Simulation summary

| crystal | symmetry | functional | result |
|---|---|---|---|
| LiCa3Ag2As3 | Amm2 | DFT (PBE) | unit-cell volume (Z = 2) 385.7 Å³ |
| Ge2SeTe | P2_1/m | rev-vdW-DF2 | unit-cell volume 412.9 Å³; number of formula units Z 4; volume per atom 25.80 Å³ |
| MgHfAs2 | P-3m1 | r2SCAN meta-GGA | unit-cell volume (4 atoms) 82.08 Å³; volume per atom 20.52 Å³ |
| ScMo2B6 | C2/m | DFT (PBEsol) | unit-cell volume (18 atoms) 158.6 Å³ |
| Ca2AlRhO5 | Cmc21 | r2SCAN meta-GGA | unit-cell volume (36 atoms) 409.7 Å³; volume per atom 11.38 Å³ |
| Y2In2Te | R-3m | r2SCAN meta-GGA | unit-cell volume (hexagonal axes, 15 atoms) 460.4 Å³ |
| Zn2HgS2Se | Cm | DFT (PBE) | unit-cell volume 280.2 Å³; number of formula units Z 2; volume per atom 23.35 Å³ |
| AcLuS3 | Cmcm | DFT (PBEsol) | unit-cell volume 477.1 Å³; number of formula units Z 4 |
| Bi2SeS2 | P2_1/m | r2SCAN+D4 | unit-cell volume 291.7 Å³; number of formula units Z 2; volume per atom 29.17 Å³ |
| kesterite-type Cu2ZnGeSe4 | - | PET-OMat-S+D3(BJ) (machine-learned potential) | unit-cell volume 345.7 Å³; number of atoms in the cell 16 |
| KCu8Se8 | P-3m1 | r2SCAN+rVV10 | unit-cell volume 341.0 Å³; number of formula units Z 1 |
| V4InZnC2 | P-6m2 | r2SCAN+D3(BJ)-ATM | unit-cell volume 99.20 Å³; number of atoms in the cell 8 |